Calculated properties

r2SCAN+rVV10 with HSE06 band edges predicts that Fm-3m GeTe(111) on P3121 Se(10-10) has a ΔE<sub>v</sub> (GeTe relative to Se) of 1.07 eV and a ΔE<sub>c</sub> (GeTe relative to Se) of -0.220 eV.

r2SCAN+rVV10 with HSE06 band edges predicts that AlGaN<sub>2</sub>(010) [wurtzite (10-10)] with a hexagonal MoTe<sub>2</sub>(0001) overlayer has a ΔE<sub>v</sub> (MoTe<sub>2</sub> relative to AlGaN<sub>2</sub>) of 1.56 eV and a ΔE<sub>c</sub> (MoTe<sub>2</sub> relative to AlGaN<sub>2</sub>) of -1.62 eV.